Simulation summary

At the HSE06 level, ZrMo3CN3 (Amm2) shows a theoretical energy gap of 0.00 eV.